| Crystal | Symmetry | System | Functional | Result |
|---|---|---|---|---|
| tetragonal Hf2IrRhCo2Ga2 | #115 | - | TPSS | DOS near E_F (about ±0.2 eV) 0.306 states/eV per atom; spin polarisation of the electronic states near the Fermi level 90.44 %; largest local spin magnetic moment μ_spin 1.005 Bohr magnetons |
| monoclinic Sr2LuWO6 (strontium lutetium tungsten oxide) | #12 | strained +2.25% in shear between [100] and [010] | r²SCAN | DOS near E_F (about ±0.2 eV) 0.354 states/eV per atom; total energy per atom referenced to zero strain 0.983 meV/atom; τ 1.089 GPa |
| hexagonal Cu-Ag compound CuAg | #187 | same cell size and shape as PtAg | r²SCAN | DOS near E_F (about ±0.2 eV) 0.298 states/eV per atom; average electron speed at the Fermi level 12.25 10⁵ m/s |
| tetragonal V-Mo-Fe compound VMoFe2 | #123 | (110) slab, 7.7 Å thick film | r²SCAN | DOS near E_F (about ±0.2 eV) 0.994 states/eV per atom |
| La4As2SbBi | P2/m | +2.4% uniaxial strain along [100] | HSE06 | DOS near E_F (about ±0.2 eV) 0.058 states/eV per atom |
| tetragonal Nb-Ir-Al compound NbIr3Al2 | #123 | - | SG4 | DOS near E_F (about ±0.2 eV) 0.284 states/eV per atom; Hill shear modulus 145.1 GPa; VRH Young's modulus 368.2 GPa; elastic stiffness c11 466.9 GPa; elastic stiffness c12 141.2 GPa; elastic stiffness c13 190.0 GPa |
| cubic NiAlGe (nickel aluminum germanide) | #216 | under 8 GPa pressure | PBEsol | DOS near E_F (about ±0.2 eV) 0.323 states/eV per atom; average electron speed at the Fermi level 9.257 10⁵ m/s |
| AgPtCuAl5 | P4mm | on the lattice of CoPtCuAl5 | LDA | DOS near E_F (about ±0.2 eV) 0.331 states/eV per atom |